Computed values

Task: estimate the DFT (r2SCAN) result for MgMnMo₂N₄ [P2/c].
Answer: mean phonon frequency (Mg) 346 cm-1, mean phonon frequency (Mn) 179 cm-1, mean phonon frequency (Mo) 296 cm-1 and mean phonon frequency (N) 553 cm-1

Task: estimate the DFT (r2SCAN) result for PbTcO₃ [Fd3̄m].
Answer: mean phonon frequency (Pb) 59 cm-1, mean phonon frequency (Tc) 255 cm-1 and mean phonon frequency (O) 400 cm-1

Q: What does DFT (r2SCAN) give for Cu₂FeGeSe₄ [I4̄2m]?
A: The mean phonon frequency (Cu) is 125 cm-1, the mean phonon frequency (Fe) is 172 cm-1, the mean phonon frequency (Ge) is 187 cm-1 and the mean phonon frequency (Se) is 157 cm-1.

Task: estimate the r²SCAN+U result for Cs₂LiMnO₄ [Cmc2₁].
Answer: mean phonon frequency (Cs) 66 cm-1, mean phonon frequency (Li) 418 cm-1, mean phonon frequency (Mn) 359 cm-1 and mean phonon frequency (O) 384 cm-1

Task: estimate the DFT (r2SCAN) result for NiCuSb2 [P-3m1].
Answer: mean phonon frequency (Ni) 175 cm-1, mean phonon frequency (Cu) 128 cm-1 and mean phonon frequency (Sb) 119 cm-1

Task: estimate the r²SCAN+rVV10 result for SrCa2Bi2 [P-3m1].
Answer: mean phonon frequency (Sr) 90 cm-1, mean phonon frequency (Ca) 160 cm-1 and mean phonon frequency (Bi) 68 cm-1

Q: What does r²SCAN+rVV10 give for Ag₂CdSiSe₄ [I4̄2m]?
A: The mean phonon frequency (Ag) is 74 cm-1, the mean phonon frequency (Cd) is 92 cm-1, the mean phonon frequency (Si) is 351 cm-1 and the mean phonon frequency (Se) is 151 cm-1.

Task: estimate the r²SCAN+U result for ZnMn₂GeO₆ [R3].
Answer: mean phonon frequency (Zn) 165 cm-1, mean phonon frequency (Mn) 276 cm-1, mean phonon frequency (Ge) 273 cm-1 and mean phonon frequency (O) 460 cm-1

Task: estimate the r²SCAN+rVV10 result for plumboselite (Pb3O2(SeO3)) [Cmc21].
Answer: mean phonon frequency (Pb) 88 cm-1, mean phonon frequency (Se) 248 cm-1 and mean phonon frequency (O) 380 cm-1

Task: estimate the DFT (r2SCAN) result for Zn2(AsO4)(OH) [P-1].
Answer: mean phonon frequency (Zn) 173 cm-1, mean phonon frequency (H) 1695 cm-1, mean phonon frequency (As) 331 cm-1 and mean phonon frequency (O) 462 cm-1

Task: estimate the DFT (r2SCAN) result for 5H-CaAlSi [P-6m2].
Answer: mean phonon frequency (Ca) 161 cm-1, mean phonon frequency (Al) 252 cm-1 and mean phonon frequency (Si) 253 cm-1

Task: estimate the DFT (r2SCAN) result for sodium metaborate [R3̄c].
Answer: mean phonon frequency (Na) 179 cm-1, mean phonon frequency (B) 911 cm-1 and mean phonon frequency (O) 509 cm-1

Task: estimate the DFT (r2SCAN) result for CrSi2-type tantalum digermanide.
Answer: mean phonon frequency (Ta) 133 cm-1 and mean phonon frequency (Ge) 181 cm-1

Task: estimate the DFT (r2SCAN) result for CaZn₂P₂ [P3̄m1].
Answer: mean phonon frequency (Ca) 177 cm-1, mean phonon frequency (Zn) 137 cm-1 and mean phonon frequency (P) 269 cm-1

Q: What does DFT (r2SCAN) give for modified spinel zinc silicate?
A: The mean phonon frequency (Zn) is 177 cm-1, the mean phonon frequency (Si) is 567 cm-1 and the mean phonon frequency (O) is 483 cm-1.

Task: estimate the DFT (r2SCAN) result for potassium arsenite [Pbcm].
Answer: mean phonon frequency (K) 132 cm-1, mean phonon frequency (As) 223 cm-1 and mean phonon frequency (O) 402 cm-1

Task: estimate the DFT (r2SCAN) result for GaAl₃N₄ [Pm].
Answer: mean phonon frequency (Ga) 246 cm-1, mean phonon frequency (Al) 435 cm-1 and mean phonon frequency (N) 619 cm-1

Task: estimate the r²SCAN+rVV10 result for Ba2AuAs [Fm-3m].
Answer: mean phonon frequency (Ba) 76 cm-1, mean phonon frequency (Au) 46 cm-1 and mean phonon frequency (As) 108 cm-1

Task: estimate the DFT (r2SCAN) result for Ca2Hf3S8 [C2/m].
Answer: mean phonon frequency (Ca) 168 cm-1, mean phonon frequency (Hf) 111 cm-1 and mean phonon frequency (S) 243 cm-1

Task: estimate the r²SCAN+U result for Y2MgMnO6 [P21/c].
Answer: mean phonon frequency (Y) 183 cm-1, mean phonon frequency (Mg) 359 cm-1, mean phonon frequency (Mn) 356 cm-1 and mean phonon frequency (O) 442 cm-1

Task: estimate the DFT (r2SCAN) result for Y2O2(O2) [C2/m].
Answer: mean phonon frequency (Y) 198 cm-1 and mean phonon frequency (O) 418 cm-1

Q: What does r²SCAN+rVV10 give for In₂TeS₄ [I4/m]?
A: The mean phonon frequency (In) is 119 cm-1, the mean phonon frequency (Te) is 97 cm-1 and the mean phonon frequency (S) is 235 cm-1.

Task: estimate the DFT (r2SCAN) result for indium sulfide [R3̄c].
Answer: mean phonon frequency (In) 114 cm-1 and mean phonon frequency (S) 239 cm-1

Task: estimate the r²SCAN+U result for manganese metasilicate clinopyroxene.
Answer: mean phonon frequency (Mn) 188 cm-1, mean phonon frequency (Si) 583 cm-1 and mean phonon frequency (O) 496 cm-1

Task: estimate the DFT (r2SCAN) result for Pr₄Si₃S₁₂ [R3c].
Answer: mean phonon frequency (Pr) 101 cm-1, mean phonon frequency (Si) 393 cm-1 and mean phonon frequency (S) 245 cm-1

Q: What does DFT (r2SCAN) give for SrCa₃O₄ [Pm3̄m]?
A: The mean phonon frequency (Sr) is 176 cm-1, the mean phonon frequency (Ca) is 218 cm-1 and the mean phonon frequency (O) is 327 cm-1.

Q: What does DFT (r2SCAN) give for Sr4Ti5Si4O22 [C2/m]?
A: The mean phonon frequency (Sr) is 130 cm-1, the mean phonon frequency (Ti) is 318 cm-1, the mean phonon frequency (Si) is 584 cm-1 and the mean phonon frequency (O) is 467 cm-1.

Task: estimate the DFT (r2SCAN) result for HfAu [P4/nmm].
Answer: mean phonon frequency (Hf) 125 cm-1 and mean phonon frequency (Au) 94 cm-1

Q: What does DFT (r2SCAN) give for Co2Ge [Pnma]?
A: The mean phonon frequency (Co) is 198 cm-1 and the mean phonon frequency (Ge) is 192 cm-1.

Q: What does r²SCAN+rVV10 give for HgCdSeS [R3m]?
A: The mean phonon frequency (Hg) is 58 cm-1, the mean phonon frequency (Cd) is 95 cm-1, the mean phonon frequency (Se) is 150 cm-1 and the mean phonon frequency (S) is 240 cm-1.

Q: What does r²SCAN+U give for CaV(CO₃)₂ [R3̄]?
A: The mean phonon frequency (Ca) is 211 cm-1, the mean phonon frequency (V) is 252 cm-1, the mean phonon frequency (C) is 1014 cm-1 and the mean phonon frequency (O) is 521 cm-1.

Task: estimate the DFT (r2SCAN) result for Mn₅Fe [Cmmm].
Answer: mean phonon frequency (Mn) 185 cm-1 and mean phonon frequency (Fe) 200 cm-1